Calculated properties

compound  theory  mean longitudinal polar phonon [meV]
beta-lithium metatitanate  r²SCAN  89